DFT results

Within r2SCAN, CW (I41md, tetragonal) (partner: Ni(001)) is found to have a r2SCAN work of adhesion to Ni(001) of 4.86 J/m².